According to PBE+D3(BJ), Hf4ZrS10 (space group C2/m) has a cell volume V of 647.2 Å³ and a number of formula units Z of 2.
At the PBEsol level, D03 triiron aluminide shows a unit cell volume of 181.4 Å³, a number of formula units Z of 4 and a volume per atom of 11.34 Å³.
At the MACE-MPA-0 (machine-learned potential) level, Ti2Sn (space group P63/mmc) shows a cell volume V of 109.2 Å³, a number of atoms in the cell of 6 and a volume per atom of 18.20 Å³.
At the PBEsol level, Ti5Ag (space group Cmmm) shows a conventional cell volume of 199.3 Å³ and a number of formula units Z of 2.
At the SevenNet-l3i5 (machine-learned potential) level, SnPbS2 (space group P4/mmm) shows a volume of the unit cell of 103.9 Å³ and a number of atoms in the cell of 4.
According to PBE+D3(BJ), ordered SnS1.5Se0.5 (space group Pm) has a cell volume of 139.2 Å³, a number of atoms in the cell of 6 and a volume per atom of 23.20 Å³.
According to HSE06+D3, YClF2 (space group Cmcm) has a volume of the unit cell (16 atoms) of 311.0 Å³.
According to r²SCAN, MgRuSn4 (space group I4/mcm) has a cell volume V (24 atoms) of 520.6 Å³.
At the r2SCAN+SOC level, Pb4SSeTe2 (space group P3m1) shows a conventional cell volume of 315.0 Å³ and a number of formula units Z of 1.
According to LDA, BaAuGe3 (space group I4mm) has a unit-cell volume (Z = 2) of 216.5 Å³.
According to PET-OMat-S (machine-learned potential), NbMnFe (space group Imma) has a volume of the unit cell of 157.1 Å³ and a number of atoms in the cell of 12.
According to PBEsol, MnZn (space group Pm-3m) has a unit cell volume (Z = 1) of 25.45 Å³ and a volume per atom of 12.72 Å³.
At the r²SCAN level, Ca(IO3)2·H2O (space group P21/c) shows a cell volume V of 636.5 Å³, a number of formula units Z of 4 and a volume per atom of 13.26 Å³.
At the r2SCAN+D3 level, Cs2ZnGe3S8 (space group P21/c) (remark: it relaxed far from the starting structure) shows a unit cell volume (Z = 4) of 1529 Å³.
At the rVV10 level, KFeO2 (space group Pbca) shows a unit cell volume (64 atoms) of 992.6 Å³.
According to r2SCAN+rVV10, RbCuBr2 (space group P42/m) has a unit cell volume of 302.6 Å³ and a number of atoms in the cell of 8.
According to CHGNet 0.3.0 (machine-learned potential), Nd2FeO4 (space group I4/mmm) has a volume of the unit cell (14 atoms) of 192.3 Å³ and a volume per atom of 13.74 Å³.
At the optB88-vdW level, IrRhIn2 (space group P4/mmm) shows a volume of the unit cell of 69.37 Å³ and a number of atoms in the cell of 4.
At the PET-OMat-S (machine-learned potential) level, ScVFe2C (space group P4/mmm) shows a unit cell volume of 60.04 Å³ and a number of formula units Z of 1.
According to HSEsol, MoNb5N6 (space group P-62m) has a unit cell volume of 122.0 Å³, a number of formula units Z of 1 and a volume per atom of 10.16 Å³.
According to r2SCAN+rVV10, Cs3TbBi2Te6 (space group C2/m) has a cell volume (Z = 2) of 960.7 Å³ and a volume per atom of 40.03 Å³.
At the PBEsol level, Zr2NiP (space group Amm2) shows a volume of the conventional unit cell (8 atoms) of 130.0 Å³ and a volume per atom of 16.25 Å³.
According to r²SCAN, Ti4N3 (space group Cmmm) has a unit cell volume of 151.1 Å³ and a number of formula units Z of 2.
At the MS2 level, Au2InAl3 (space group P-4m2) shows a volume of the unit cell of 115.9 Å³, a number of formula units Z of 1 and a volume per atom of 19.32 Å³.
According to r2SCAN+rVV10, TlCu(SeO4)(OH) (space group P21/m) has a volume of the conventional unit cell (18 atoms) of 238.3 Å³.
According to MACE-MPA-0 (machine-learned potential), ScZr3 (space group Pmm2) has a unit-cell volume of 93.02 Å³ and a number of atoms in the cell of 4.
According to r2SCAN+rVV10, MgHg2Te3 (space group Cc) has a volume of the unit cell (Z = 4) of 822.2 Å³.
According to MACE-MPA-0 (machine-learned potential), ordered Na1.5Li0.5MnBr2Cl2 (space group Pm) has a cell volume (14 atoms) of 373.0 Å³.
At the PBE level, lutetium orthotantalate (space group I41/a) shows a cell volume of 293.5 Å³ and a number of formula units Z of 4.
At the r²SCAN level, Sc2Pt3Al5 (space group Cmc21) shows a unit-cell volume of 674.8 Å³ and a number of atoms in the cell of 40.
At the PBEsol level, Au4Ag2Cd2Sn (space group C2/m) shows a unit cell volume (Z = 2) of 334.3 Å³.
At the r2SCAN0 level, nickelous sulfate (space group Cmcm) shows a conventional cell volume of 253.2 Å³, a number of atoms in the cell of 24 and a volume per atom of 10.55 Å³.